{"compound": "Ag4MgCdGe2Te8", "space_group": "P-4", "system": "temperature: 900, bands: hse06, carriers: holes, doping: 19", "method": "strained cells' levels (r²SCAN, without spin-orbit coupling)", "deformation potential constant for holes [eV]": 2.3}
{"compound": "Cd2TeS", "space_group": "P3m1", "method": "strained cells' levels (r²SCAN, without spin-orbit coupling)", "deformation potential constant for holes [eV]": 3.0}
{"compound": "LiHfZrIr2CuSn2", "space_group": "R3m", "system": "temperature: 600, bands: hse06, carriers: holes, doping: 19", "method": "strained cells' levels (r²SCAN, without spin-orbit coupling)", "deformation potential constant for holes [eV]": 1.3}
{"compound": "Cs2NaPt3RhTe6", "space_group": "R-3m", "system": "temperature: 300, bands: hse06, carriers: holes, doping: 19", "method": "strained cells' levels (r²SCAN, without spin-orbit coupling)", "deformation potential constant for holes [eV]": 1.7}
{"compound": "SnGeSe2", "space_group": "R3m", "system": "temperature: 300, bands: hse06, carriers: holes, doping: 19", "method": "strained cells' levels (r²SCAN, without spin-orbit coupling)", "deformation potential constant for holes [eV]": 3.8}